Calculated properties

At the r2SCAN + spin-orbit coupling level, WCrCo2 in P4/mmm shows an orbital moments (spins along c, Cr) of -0.034 μB.
According to r2SCAN + spin-orbit coupling, CoZr$_{5}$Sb$_{3}$ in No. 193 has an orbital moments (spins along c, Co) of 0.062 μB and an orbital moments (spins along a, Co) of 0.055 μB.
At the r2SCAN + spin-orbit coupling level, Pt$_{4}$Pd$_{4}$Co in No. 139 shows an orbital moments (spins along c, Co) of 0.092 μB.
At the r2SCAN + spin-orbit coupling level, IrCr$_{3}$Nb$_{2}$ in No. 194 shows an orbital moments (spins along c, Nb) of 0.000 μB and an orbital moments (spins along [120], Nb) of 0.002 μB.
At the r2SCAN + spin-orbit coupling level, VRaLiF$_{6}$ in No. 5 shows an orbital moments (spins along b, V) of -0.038 μB.
At the r2SCAN + spin-orbit coupling level, RuFe$_{3}$V$_{4}$ in No. 123 shows an orbital moments (spins along c, V) of -0.019 μB and an orbital moments (spins along a, V) of -0.019 μB.
At the r2SCAN + spin-orbit coupling level, V2NiRh3 in Cmmm shows an orbital moments (spins along c, V) of -0.002 μB, an orbital moments (spins along c, Ni) of 0.023 μB, an orbital moments (spins along a, V) of -0.005 μB and an orbital moments (spins along a, Ni) of 0.019 μB.
According to r2SCAN + spin-orbit coupling, PtNi$_{8}$Ge$_{2}$ in No. 71 has an orbital moments (spins along c, Pt) of 0.020 μB.
According to r2SCAN + spin-orbit coupling, VCa$_{5}$O$_{6}$ in No. 12 has an orbital moments (spins along [1 0 0.07], V) of -0.026 μB and an orbital moments (spins along b, V) of -0.026 μB.
At the r2SCAN + spin-orbit coupling level, VCr$_{4}$Te$_{8}$ in No. 164 shows an orbital moments (spins along c, V) of -0.026 μB and an orbital moments (spins along a, V) of -0.022 μB.
According to r2SCAN + spin-orbit coupling, Mn$_{6}$NbHf$_{5}$ in No. 71 has an orbital moments (spins along b, Nb) of -0.020 μB and an orbital moments (spins along a, Nb) of -0.023 μB.
According to r2SCAN + spin-orbit coupling, HfMnRh2 in Fm-3m has an orbital moments (spins along a, Mn) of 0.007 μB and an orbital moments (spins along a, Rh) of 0.021 μB.
According to r2SCAN + spin-orbit coupling, PtRhFeTa in No. 47 has an orbital moments (spins along a, Ta) of -0.041 μB, an orbital moments (spins along b, Ta) of -0.043 μB and an orbital moments (spins along b, Fe) of 0.076 μB.
At the r2SCAN + spin-orbit coupling level, CrMgSi$_{2}$O$_{6}$ in No. 15 shows an orbital moments (spins along b, Cr) of -0.025 μB.
According to r2SCAN + spin-orbit coupling, Al$_{5}$Ru$_{4}$Fe in No. 123 has an orbital moments (spins along c, Fe) of 0.034 μB.
At the r2SCAN + spin-orbit coupling level, Ir$_{3}$RuCr$_{4}$ in No. 139 shows an orbital moments (spins along c, Cr) of 0.009 μB and an orbital moments (spins along a, Cr) of 0.030 μB.
According to r2SCAN + spin-orbit coupling, Y2FeRu3 in R-3m has an orbital moments (spins along c, Fe) of 0.058 μB, an orbital moments (spins along c, Ru) of -0.005 μB, an orbital moments (spins along a, Y) of -0.001 μB and an orbital moments (spins along a, Fe) of 0.058 μB.
At the r2SCAN + spin-orbit coupling level, RhNi$_{6}$Co$_{5}$ in No. 65 shows an orbital moments (spins along b, Rh) of 0.050 μB.
At the r2SCAN + spin-orbit coupling level, Ni$_{9}$YCa$_{2}$ in No. 166 shows an orbital moments (spins along a, Y) of -0.002 μB.
At the r2SCAN + spin-orbit coupling level, HfFePt2 in P4/mmm shows an orbital moments (spins along c, Fe) of 0.072 μB and an orbital moments (spins along a, Pt) of 0.017 μB.
According to r2SCAN + spin-orbit coupling, VCr$_{2}$MnO$_{6}$ in No. 1 has an orbital moments (spins along [1 −0.72 0.14], Mn) of -0.004 μB, an orbital moments (spins along [1 −0.72 0.14], V) of -0.021 μB, an orbital moments (spins along [0.37 1 −0.32], Mn) of -0.004 μB and an orbital moments (spins along [0.37 1 −0.32], V) of -0.022 μB.
According to r2SCAN + spin-orbit coupling, AuRuF6 in C2/m has an orbital moments (spins along b, Ru) of -0.023 μB.
According to r2SCAN + spin-orbit coupling, VCrSc$_{2}$O$_{6}$ in No. 146 has an orbital moments (spins along c, Cr) of -0.024 μB, an orbital moments (spins along c, V) of -0.023 μB, an orbital moments (spins along a, Cr) of -0.024 μB and an orbital moments (spins along a, V) of -0.034 μB.
According to r2SCAN + spin-orbit coupling, Pt$_{2}$Ni$_{2}$Co$_{3}$ in No. 12 has an orbital moments (spins along [0.05 0 1], Pt) of 0.095 μB.
According to r2SCAN + spin-orbit coupling, LaNi4Pt in Cmmm has an orbital moments (spins along a, Pt) of 0.047 μB and an orbital moments (spins along c, Pt) of 0.035 μB.
At the r2SCAN + spin-orbit coupling level, Li3Cr3TiO8 in R-3m shows an orbital moments (spins along [0.50 1 0.02], Cr) of -0.023 μB.
According to r2SCAN + spin-orbit coupling, cuprokalininite (Cr$_{2}$CuS$_{4}$) has an orbital moments (spins along a, Cu) of 0.018 μB and an orbital moments (spins along a, Cr) of -0.019 μB.
According to r2SCAN + spin-orbit coupling, CrVP$_{2}$ in No. 164 has an orbital moments (spins along [1 2 −3], V) of -0.017 μB and an orbital moments (spins along a, V) of -0.010 μB.
According to r2SCAN + spin-orbit coupling, Mg14ZnCrO16 in Pmmm has an orbital moments (spins along c, Cr) of -0.029 μB.
According to r2SCAN + spin-orbit coupling, CuNi$_{4}$Mg in No. 216 has an orbital moments (spins along a, Ni) of 0.029 μB.
According to r2SCAN + spin-orbit coupling, V$_{2}$ZnTe$_{4}$ in No. 141 has an orbital moments (spins along c, V) of -0.040 μB and an orbital moments (spins along a, V) of -0.029 μB.
At the r2SCAN + spin-orbit coupling level, PtCoFe$_{4}$Si$_{2}$ in No. 115 shows an orbital moments (spins along c, Co) of 0.032 μB, an orbital moments (spins along c, Pt) of 0.034 μB, an orbital moments (spins along a, Co) of 0.032 μB and an orbital moments (spins along a, Pt) of 0.039 μB.